DFT results

Compound & Symmetry & Functional & Energy separation ΔE to the next valence band [eV] \\
\hline
AlCsP$_{2}$Se$_{2}$S$_{5}$ & C2 & r2SCAN+rVV10 & 0.08 \\
BaMg$_{2}$B$_{2}$O$_{6}$ & P$\bar{1}$ & r²SCAN & 0.07 \\
Li3Pm2YS6 & C2/m & r²SCAN & 0.13 \\
RbTlHgCl6 & P312 & r2SCAN+rVV10 & 0.00 \\
C$_{3}$H$_{4}$N$_{4}$O & P2$_{1}$/c & r2SCAN+rVV10 & 0.00 \\
SnZnAcH & P3m1 & r²SCAN & 0.00 \\
CaIn2I2Br2 & C2/m & r2SCAN+rVV10 & 0.42 \\
In$_{4}$KI$_{5}$ & I4/m & r2SCAN+rVV10 & 0.31 \\